nickel monotelluride (P4/nmm) / r2SCAN+rVV10 / cell volume V (4 atoms) 83.32 Å³